At the r2SCAN+rVV10 level, triclinic C₁₁H₈Cl₂N₂OS (P1̄) shows a volume of 11.3 Å³ per atom.
According to r2SCAN+U, trigonal RuTiCoO₆ (P3̄1c) has a volume of 10.4 Å³ per atom.